DFT results

- Z-phase TaCrN: DFT-HSE06 volume of the unit cell 65.33 Å³, number of formula units Z 2, volume per atom 10.89 Å³
- tetragonal Ba2Sr2Bi2S (I4/mmm, #139): AM05 cell volume V (Z = 2) 552.4 Å³, volume per atom 39.46 Å³
- rhombohedral Mg3Rh3In (R-3m, #166): PET-OMat-S (machine-learned potential) unit cell volume (hexagonal axes) 370.2 Å³, number of formula units Z 3, volume per atom 17.63 Å³
- hexagonal BaPd2 (P6/mmm, #191): optB88-vdW cell volume V 78.02 Å³, number of formula units Z 1, volume per atom 26.01 Å³
- cubic Ti4V4Fe15Si9 (F-43m, #216): DFT-r2SCAN volume of the conventional unit cell (128 atoms) 1467 Å³
- tetragonal Ti2Co8Zn3InGa2 (I4/mmm, #139): DFT-r2SCAN unit cell volume (Z = 2) 387.3 Å³
- monoclinic VOF2 (Cc, #9): r2SCAN+U conventional cell volume 201.1 Å³, number of atoms in the cell 16
- hexagonal MoAl5 (P-62m, #189): r2SCAN+rVV10 volume of the unit cell 91.13 Å³, number of atoms in the cell 6
- trigonal Ga4TeSSe2 (P3m1, #156): MACE-MPA-0+D3(BJ) (machine-learned potential) unit cell volume (8 atoms) 200.2 Å³
- rhombohedral In2Al5As4Sb3 (R3m, #160): DFT (LDA) volume of the unit cell (hexagonal axes, Z = 3) 1104 Å³
- L11 NiCu: vdW-DF2 unit cell volume (hexagonal axes, Z = 3) 74.02 Å³, volume per atom 12.34 Å³
- orthorhombic TiW5PtAl (Pmm2, #25): DFT-PBEsol cell volume V (Z = 1) 122.8 Å³, volume per atom 15.35 Å³
- orthorhombic MgNi6As2P2 (Amm2, #38): MACE-MPA-0 (machine-learned potential) conventional cell volume 279.2 Å³, number of atoms in the cell 22
- orthorhombic SrPb3Ti4O12 (Amm2, #38): MACE-MPA-0+D3(BJ) (machine-learned potential) conventional cell volume 502.4 Å³, number of formula units Z 2
- rhombohedral FrRuF6 (R-3m, #166): DFT-HSE06 cell volume V (hexagonal axes, 24 atoms) 490.0 Å³, volume per atom 20.42 Å³
- TiZrSb (I4/mmm): r2SCAN+SOC volume of the unit cell (12 atoms) 252.1 Å³